* LiC5H3O2N4·2H2O in P1: r2SCAN+rVV10 pressure coefficient of the band gap dE_g/dP -100 meV/GPa, computed hydrostatic deformation potential of the gap (dE_g/dlnV) 1.94 eV, bulk modulus 19.4 GPa
* manganese titanate-II: r2SCAN+U pressure coefficient of the band gap dE_g/dP -17.8 meV/GPa, computed hydrostatic deformation potential of the gap (dE_g/dlnV) 3.00 eV, computed direct-gap volume deformation potential a_V 2.90 eV, volume dependence of the magnetic moment, ∂ln m/∂ln V 0.07, bulk modulus 169 GPa; vs lab value: bulk modulus 158 GPa (LiNbO3 type, MnTiO3 II)
* monoclinic C₁₀H₁₅N₃O₄ in Pc, #7: r2SCAN+rVV10 pressure coefficient of the band gap dE_g/dP -121 meV/GPa, computed hydrostatic deformation potential of the gap (dE_g/dlnV) 1.64 eV, computed direct-gap volume deformation potential a_V 1.13 eV, bulk modulus 13.6 GPa
* VCrAl in I4mm: r²SCAN pressure coefficient of the band gap dE_g/dP -16.0 meV/GPa, computed hydrostatic deformation potential of the gap (dE_g/dlnV) 1.92 eV, computed direct-gap volume deformation potential a_V 2.24 eV, volume dependence of the magnetic moment, ∂ln m/∂ln V 1.86, bulk modulus 120 GPa
* orthorhombic C₂H₇N₃O₃ in Pna2₁, #33: r2SCAN+rVV10 pressure coefficient of the band gap dE_g/dP -66.2 meV/GPa, computed hydrostatic deformation potential of the gap (dE_g/dlnV) 1.43 eV, computed direct-gap volume deformation potential a_V 0.56 eV, bulk modulus 21.7 GPa
* tetragonal ZnAg₂SiTe₄ in I4̄2m, #121: r2SCAN+rVV10 pressure coefficient of the band gap dE_g/dP 49.0 meV/GPa, computed hydrostatic deformation potential of the gap (dE_g/dlnV) -2.46 eV, computed direct-gap volume deformation potential a_V -2.46 eV, bulk modulus 50.2 GPa
* SrCaOTe in P4/nmm: r²SCAN pressure coefficient of the band gap dE_g/dP -61.7 meV/GPa, computed hydrostatic deformation potential of the gap (dE_g/dlnV) 3.07 eV, computed direct-gap volume deformation potential a_V 3.07 eV, bulk modulus 49.7 GPa
* monoclinic C₁₄H₁₁O₄Rb in C2/c, #15: r2SCAN+rVV10 pressure coefficient of the band gap dE_g/dP -213 meV/GPa, computed hydrostatic deformation potential of the gap (dE_g/dlnV) 2.68 eV, computed direct-gap volume deformation potential a_V 1.88 eV, bulk modulus 12.6 GPa
* monoclinic VKTeO₅ in P2₁/c, #14: r²SCAN pressure coefficient of the band gap dE_g/dP -46.4 meV/GPa, computed hydrostatic deformation potential of the gap (dE_g/dlnV) 1.38 eV, computed direct-gap volume deformation potential a_V 1.43 eV, bulk modulus 29.7 GPa
* C24H28N2 in P-1: r2SCAN+rVV10 pressure coefficient of the band gap dE_g/dP -199 meV/GPa, computed hydrostatic deformation potential of the gap (dE_g/dlnV) 2.31 eV, computed direct-gap volume deformation potential a_V 1.84 eV, bulk modulus 11.6 GPa
* monoclinic Fe₂Ca₉N₈ in C2/m, #12: r²SCAN pressure coefficient of the band gap dE_g/dP -3.8 meV/GPa, computed hydrostatic deformation potential of the gap (dE_g/dlnV) 0.19 eV, computed direct-gap volume deformation potential a_V -0.03 eV, volume dependence of the magnetic moment, ∂ln m/∂ln V 0.13, bulk modulus 49.8 GPa
* Ba3Ga3NbSi2O14 in P321: r²SCAN pressure coefficient of the band gap dE_g/dP 34.6 meV/GPa, computed hydrostatic deformation potential of the gap (dE_g/dlnV) -3.42 eV, computed direct-gap volume deformation potential a_V -3.18 eV, bulk modulus 98.8 GPa
* orthorhombic AlBiO₄ in Cmmm, #65: r²SCAN pressure coefficient of the band gap dE_g/dP 44.6 meV/GPa, computed hydrostatic deformation potential of the gap (dE_g/dlnV) -8.59 eV, computed direct-gap volume deformation potential a_V -8.59 eV, bulk modulus 193 GPa
* triclinic C₆H₂₆As₂Mn₃N₈S₆ in P1̄, #2: r2SCAN+rVV10 pressure coefficient of the band gap dE_g/dP -123 meV/GPa, computed hydrostatic deformation potential of the gap (dE_g/dlnV) 2.58 eV, computed direct-gap volume deformation potential a_V 2.72 eV, volume dependence of the magnetic moment, ∂ln m/∂ln V 0.03, bulk modulus 21.0 GPa
* SrCaZrTiO6 in F-43m: r²SCAN pressure coefficient of the band gap dE_g/dP 15.2 meV/GPa, computed hydrostatic deformation potential of the gap (dE_g/dlnV) -2.73 eV, computed direct-gap volume deformation potential a_V -2.73 eV, bulk modulus 179 GPa
* Rb3Lu(PO4)2 in P-3m1: r²SCAN pressure coefficient of the band gap dE_g/dP 109 meV/GPa, computed hydrostatic deformation potential of the gap (dE_g/dlnV) -6.13 eV, computed direct-gap volume deformation potential a_V -6.77 eV, bulk modulus 56.4 GPa